According to DFT-r2SCAN, polar LiOsO3 has a √⟨u²⟩ per Cartesian component for Li at 0 K of 0.086 angstrom, a √⟨u²⟩ per Cartesian component for Os at 0 K of 0.024 angstrom and a √⟨u²⟩ per Cartesian component for O at 0 K of 0.053 angstrom.